DFT results

compound; symmetry; theory; result; measured
CrB-type tantalum monoboride; -; r2SCAN meta-GGA; "mean linear expansion coefficient α at 100 K 2.1 ×10⁻⁶ K⁻¹; mean linear expansion coefficient α at 200 K 3.8 ×10⁻⁶ K⁻¹; mean linear expansion coefficient α at 300 K 4.9 ×10⁻⁶ K⁻¹; mean linear expansion coefficient α at 400 K 5.5 ×10⁻⁶ K⁻¹; mean linear expansion coefficient α at 500 K 5.8 ×10⁻⁶ K⁻¹; mean linear expansion coefficient α at 700 K 6.2 ×10⁻⁶ K⁻¹"; -
β-molybdenum disilicide; -; r2SCAN meta-GGA; "mean linear expansion coefficient α at 100 K 2.7 ×10⁻⁶ K⁻¹; mean linear expansion coefficient α at 200 K 5.9 ×10⁻⁶ K⁻¹; mean linear expansion coefficient α at 300 K 7.2 ×10⁻⁶ K⁻¹; mean linear expansion coefficient α at 400 K 7.7 ×10⁻⁶ K⁻¹; mean linear expansion coefficient α at 500 K 8.0 ×10⁻⁶ K⁻¹; mean linear expansion coefficient α at 700 K 8.2 ×10⁻⁶ K⁻¹"; MoSi2 (I4/mmm): linear thermal expansion coefficient = 8.5 10⁻⁶/K (mean coefficient)
NiNbB₂; No. 62; r2SCAN meta-GGA; "mean linear expansion coefficient α at 100 K 2.4 ×10⁻⁶ K⁻¹; mean linear expansion coefficient α at 200 K 5.0 ×10⁻⁶ K⁻¹; mean linear expansion coefficient α at 300 K 6.5 ×10⁻⁶ K⁻¹; mean linear expansion coefficient α at 400 K 7.3 ×10⁻⁶ K⁻¹; mean linear expansion coefficient α at 500 K 7.8 ×10⁻⁶ K⁻¹; mean linear expansion coefficient α at 700 K 8.3 ×10⁻⁶ K⁻¹"; -
orthorhombic copper germanide; -; r2SCAN meta-GGA; "mean linear expansion coefficient α at 100 K 13.9 ×10⁻⁶ K⁻¹; mean linear expansion coefficient α at 200 K 18.0 ×10⁻⁶ K⁻¹; mean linear expansion coefficient α at 300 K 18.9 ×10⁻⁶ K⁻¹; mean linear expansion coefficient α at 400 K 19.3 ×10⁻⁶ K⁻¹; mean linear expansion coefficient α at 500 K 19.5 ×10⁻⁶ K⁻¹; mean linear expansion coefficient α at 700 K 19.7 ×10⁻⁶ K⁻¹"; -
V₂Ba₃O₃S₄; No. 173; r2SCAN meta-GGA; "mean linear expansion coefficient α at 100 K 10.5 ×10⁻⁶ K⁻¹; mean linear expansion coefficient α at 200 K 13.8 ×10⁻⁶ K⁻¹; mean linear expansion coefficient α at 300 K 14.8 ×10⁻⁶ K⁻¹; mean linear expansion coefficient α at 400 K 15.2 ×10⁻⁶ K⁻¹; mean linear expansion coefficient α at 500 K 15.4 ×10⁻⁶ K⁻¹; mean linear expansion coefficient α at 700 K 15.6 ×10⁻⁶ K⁻¹"; -
AlInP₂; No. 122; r2SCAN meta-GGA; "mean linear expansion coefficient α at 1000 K 5.4 ×10⁻⁶ K⁻¹; mean linear expansion coefficient α at 1300 K 5.5 ×10⁻⁶ K⁻¹"; -
MgSc₃N; No. 221; r2SCAN meta-GGA; "mean linear expansion coefficient α at 1000 K 9.6 ×10⁻⁶ K⁻¹; mean linear expansion coefficient α at 1300 K 9.7 ×10⁻⁶ K⁻¹"; -
Al₁₀Mn₃; No. 194; r2SCAN meta-GGA; "mean linear expansion coefficient α at 100 K 6.6 ×10⁻⁶ K⁻¹; mean linear expansion coefficient α at 200 K 12.0 ×10⁻⁶ K⁻¹; mean linear expansion coefficient α at 300 K 13.7 ×10⁻⁶ K⁻¹; mean linear expansion coefficient α at 400 K 14.5 ×10⁻⁶ K⁻¹; mean linear expansion coefficient α at 500 K 14.8 ×10⁻⁶ K⁻¹; mean linear expansion coefficient α at 700 K 15.2 ×10⁻⁶ K⁻¹"; -
GeSi₃; No. 115; r2SCAN meta-GGA; "mean linear expansion coefficient α at 1000 K 4.9 ×10⁻⁶ K⁻¹; mean linear expansion coefficient α at 1300 K 5.0 ×10⁻⁶ K⁻¹"; -
Zr₇Ba₂O₁₆; No. 148; r2SCAN meta-GGA; "mean linear expansion coefficient α at 100 K 3.3 ×10⁻⁶ K⁻¹; mean linear expansion coefficient α at 200 K 6.1 ×10⁻⁶ K⁻¹; mean linear expansion coefficient α at 300 K 7.5 ×10⁻⁶ K⁻¹; mean linear expansion coefficient α at 400 K 8.1 ×10⁻⁶ K⁻¹; mean linear expansion coefficient α at 500 K 8.5 ×10⁻⁶ K⁻¹; mean linear expansion coefficient α at 700 K 8.8 ×10⁻⁶ K⁻¹"; -